Simulation summary

According to DFT-LDA, lanthanum tetraboride (P4/mbm, #127) has a cell volume V of 215.4 Å³ and a number of formula units Z of 4.
According to DFT (PBE), the barium iridium silicide BaIrSi (P2_13, #198) has a unit cell volume (Z = 4) of 296.4 Å³.